DFT results

Crystal & Symmetry & Theory & Result \\
\hline
Cd$_3$S$_2$Se & No. 156 & Stillinger-Weber (force field) & volume of the conventional unit cell 309.1 Å³; number of formula units Z 2 \\
Re$_2$B$_3$ & No. 166 & r²SCAN & unit-cell volume (hexagonal axes) 144.6 Å³; number of formula units Z 3; volume per atom 9.640 Å³ \\
BeSc & No. 221 & r²SCAN & unit cell volume (Z = 1) 32.02 Å³ \\
VRh & Cmmm & r²SCAN & unit-cell volume 107.4 Å³; number of atoms in the cell 8 \\
FeK$_2$As$_2$ & No. 72 & r²SCAN & cell volume V (20 atoms) 578.6 Å³ \\
TiZr$_2$S$_3$Se$_3$ & No. 146 & LDA & unit-cell volume (hexagonal axes, 27 atoms) 570.6 Å³; volume per atom 21.13 Å³ \\
NdCu2Ge2 & I4/mmm & r²SCAN & conventional cell volume 174.3 Å³; number of formula units Z 2; volume per atom 17.43 Å³ \\
IrU & No. 14 & PBEsol & unit cell volume (Z = 8) 312.5 Å³ \\
Mo2TiSiC4 & P3m1 & SCAN & unit-cell volume 97.23 Å³; number of formula units Z 1 \\
WTaY$_5$O$_{12}$ & No. 5 & HSE06 & unit cell volume 504.3 Å³; number of formula units Z 2 \\
δ-Er2S3 & P21/m & HSE06+D3 & volume of the conventional unit cell 663.6 Å³; number of atoms in the cell 30 \\
CaZrZnGa & F-43m & r²SCAN & cell volume V (Z = 4) 330.0 Å³ \\
CuP2MoSe6 & C2/m & rev-vdW-DF2 & cell volume 867.3 Å³; number of formula units Z 4; volume per atom 21.68 Å³ \\
C$_{20}$H$_{14}$F$_4$O$_4$ & No. 2 & r2SCAN+D3(BJ) & cell volume (Z = 1) 414.4 Å³ \\
Au$_2$AgPd & No. 123 & r²SCAN & unit cell volume 66.92 Å³; number of atoms in the cell 4 \\
Ta3Rh & Fm-3m & vdW-DF-cx & unit-cell volume 263.9 Å³; number of formula units Z 4; volume per atom 16.50 Å³ \\
IrRu$_4$ & No. 139 & PBE & volume of the unit cell (10 atoms) 139.5 Å³; volume per atom 13.95 Å³ \\
AuPdO$_2$ & No. 194 & AM05 & cell volume (Z = 2) 113.0 Å³ \\
Zr$_2$CuN & No. 166 & PET-OMat-S (machine-learned potential) & conventional cell volume (hexagonal axes) 185.9 Å³; number of formula units Z 3 \\
orthorhombic PbCsBr$_3$ & No. 62 & LDA & cell volume V (Z = 4) 687.7 Å³ \\
AlZrSc$_2$ & No. 139 & r²SCAN & cell volume V (Z = 2) 171.4 Å³ \\
CsKSe & P42/mmc & mBEEF & unit-cell volume 272.8 Å³; number of atoms in the cell 6 \\
1T-TiS$_2$ & - & r2SCAN+D3(BJ) & volume of the conventional unit cell 57.03 Å³; number of formula units Z 1 \\
Pt$_3$Tm$_5$ & No. 193 & r²SCAN & volume of the unit cell (16 atoms) 358.7 Å³; volume per atom 22.42 Å³ \\